Calculated properties

PrMgPdZn3 (Amm2) by PBEsol, quasi-harmonic to first order, at constant pressure, with the electrons' part, if any => isobaric heat capacity C_p at 300 K (PBEsol) 149.4 J/(mol K)
ordered Mg2Sn0.75Ge0.25 (Pm-3m) by PET-OMAD-S (machine-learned potential) => mean linear thermal expansivity at 300 K 15.63 ppm/K, thermodynamic Grüneisen parameter γ_th at 300 K 1.219, C_p at 300 K 71.88 J/(mol K), entropy at 298.15 K 103.47 J/(mol K)